{"formula": "wolframite InTaO4", "sg": "P2/c", "xc": "DFT-r2SCAN", "Fröhlich polaron binding energy E_p (hole) [meV]": 250, "Fröhlich polaron binding energy E_p (electron) [meV]": 180}
{"formula": "HfMnB4", "sg": "Cmmm", "xc": "r2SCAN with spin–orbit coupling", "orbital magnetic moment of manganese with spins along c [μ_B]": 0.039}
{"formula": "Zn3WO6", "sg": "C2/c", "xc": "DFT-r2SCAN", "enthalpy of formation [eV/atom]": -1.88}
{"formula": "SrTiSb", "sg": "I4/mmm", "case": "+1% biaxial strain in the (110) plane", "xc": "MACE-MPA-0 (machine-learned potential)", "remark": "without LO-TO splitting", "maximum zone-center phonon frequency (no LO-TO splitting) [cm-1]": 164}
{"formula": "orthorhombic FeSO₃", "sg": "Pnma", "xc": "r2SCAN+U", "remark": "without LO-TO splitting", "maximum zone-center phonon frequency (no LO-TO splitting) [cm-1]": 968}
{"formula": "orthorhombic CaLaIrZn", "sg": "Amm2", "xc": "DFT-r2SCAN", "elastic tensor component C44 [GPa]": 27.3, "elastic tensor component C55 [GPa]": 23.3, "elastic tensor component C66 [GPa]": 29.8}
{"formula": "orthorhombic HfTi₅", "sg": "Immm", "xc": "DFT-r2SCAN", "imaginary part of the dielectric constant due to interband transitions at 3 eV": 18, "imaginary part of the dielectric constant due to interband transitions at 5 eV": 8.2}
{"formula": "CuAuAl2O4", "sg": "P-6m2", "xc": "r2SCAN with spin–orbit coupling", "remark": "The undoped crystal's own electrons and holes change the coefficient by 10 μV/K or more up to 10¹⁸ per cm³ at 900 K, and the second set's often at heavier doping and lower temperature too. Those values hang on the gap, and on giving electrons and holes the same relaxation time. r2SCAN usually makes a gap too narrow. HSE06 gives these bands a gap of 2.11 eV", "intrinsic Seebeck coefficient at 900 K with DOS scattering [uV/K]": -565}
{"formula": "orthorhombic Sr₆Cu₂AuBi₃", "sg": "Immm", "case": "at the lattice parameters of Ca₆Cu₂AuBi₃", "xc": "DFT-r2SCAN", "remark": "doubtful: the gap is so narrow that the bands may be crossed or inverted", "theoretical min. direct gap [eV]": 0.481}
{"formula": "monoclinic B₄C", "sg": "Cm", "xc": "DFT-r2SCAN", "valence-band separation E_v1 − E_v2 [eV]": 1.15}
{"formula": "YB3O6", "sg": "Ibam", "case": "(100) surface, ending in 2 O over B, from the bulk band edges", "xc": "DFT-r2SCAN", "surface ionization potential (IP) [eV]": 6.97}
{"formula": "tetragonal VPdAu₆", "sg": "P4/mmm", "xc": "DFT-r2SCAN", "average volume per atom [Å³/atom]": 17.0}